| crystal | symmetry | functional | result |
|---|---|---|---|
| PtAgCu2Al6 | Cm | DFT (PBEsol) | cell volume V (20 atoms) 312.8 Å³; volume per atom 15.64 Å³ |
| ZrCu2Ga | Fm-3m, No. 225 | PET-OMAD-S (machine-learned potential) | volume of the conventional unit cell 232.6 Å³; number of formula units Z 4 |
| Ba2MgZnGe2 | P-4m2, No. 115 | hybrid DFT (HSE06) | volume of the unit cell (6 atoms) 166.2 Å³ |
| HgAl2 | Fm-3m, No. 225 | WC | conventional cell volume 242.5 Å³; number of formula units Z 4 |